{"compound": "CdNa₂Se₂", "space_group": "Cmc2₁, orthorhombic", "method": "r²SCAN+rVV10", "formation energy from the elements [eV atom⁻¹]": -1.07}
{"compound": "Bi₂CoY₆", "space_group": "P-62m, hexagonal", "method": "DFT (r2SCAN)", "cell volume per atom [Å³/atom]": 28.1}